DFT results

1. Bi2OSe2 (P4/nmm): rev-vdW-DF2 sliding barrier ΔE_slide 14.65 meV/Å², interlayer sliding barrier (at the harder gap if there are two) 14.65 meV/Å²
2. triclinic C12H7BrN2O2S (P-1, triclinic): r²SCAN+rVV10 elastic constant C11 19.2 GPa, elastic constant C12 9.3 GPa, elastic constant C13 8.0 GPa, elastic constant C22 23.1 GPa, elastic constant C23 9.5 GPa, elastic constant C33 23.6 GPa
3. monoclinic neodymium orthophosphate: a fit to the RPA's screening (on r²SCAN's bands) inverse screening length μ 1.43 Å⁻¹
4. orthorhombic LaMgRu (Cmce, orthorhombic): r2SCAN mean interband ε″ (800–2500 nm) 24